Calculations on GaZrCl in No. 129 with DFT-r2SCAN yield a volume of the unit cell (6 atoms) of 119.9 Å³.

With r2SCAN+rVV10, we obtain for TaRuCo in No. 194 a volume of the unit cell of 80.96 Å³, a number of atoms in the cell of 6 and a volume per atom of 13.49 Å³.

Calculations on RbAuO$_2$ in No. 15 with r2SCANh yield a volume of the unit cell (16 atoms) of 354.2 Å³.

With r2SCAN+rVV10, we obtain for thallium cadmium chloride (TlCdCl$_3$) in No. 63 a volume of the unit cell of 515.2 Å³ and a number of formula units Z of 4.

Calculations on Zr$_4$CuO$_2$ in No. 63 with r2SCAN+rVV10 yield a volume of the unit cell (Z = 4) of 420.8 Å³ and a volume per atom of 15.03 Å³.

Calculations on Cd$_4$Se$_2$STe in No. 8 with Stillinger-Weber (force field) yield a volume of the unit cell of 454.6 Å³, a number of formula units Z of 2 and a volume per atom of 28.41 Å³.

Calculations on PdPtAs$_4$ in No. 14 with DFT-PBEsol yield a volume of the unit cell of 214.3 Å³ and a number of atoms in the cell of 12.

With PET-OMat-S (machine-learned potential), we obtain for CaAgAuSiTe3Se in P1 a volume of the unit cell (Z = 1) of 245.5 Å³.

Calculations on Mg$_2$NF in No. 141 with optB86b-vdW yield a volume of the unit cell of 177.3 Å³ and a number of atoms in the cell of 16.

With DFT-PBEsol, we obtain for tetragonal rutile stannic oxide a volume of the unit cell (Z = 2) of 73.11 Å³ and a volume per atom of 12.18 Å³.

Calculations on InAl$_2$N$_2$As in No. 156 with DFT-r2SCAN yield a volume of the unit cell of 95.00 Å³ and a number of atoms in the cell of 6.

With PET-OMat-S (machine-learned potential), we obtain for BAlAs2 in P3m1 a volume of the unit cell (4 atoms) of 74.83 Å³.

With DFT-r2SCAN, we obtain for PdPt4 in I4/m a volume of the unit cell of 152.0 Å³ and a number of formula units Z of 2.

Calculations on Li$_4$CoO$_4$ in No. 63 with DFT-PBE yield a volume of the unit cell (36 atoms) of 358.6 Å³.

With DFT-PBEsol, we obtain for AlBPN in I212121 a volume of the unit cell of 178.6 Å³, a number of atoms in the cell of 16 and a volume per atom of 11.16 Å³.

Calculations on YAl$_2$GaN$_4$ in No. 139 with DFT-PBEsol yield a volume of the unit cell (16 atoms) of 168.1 Å³.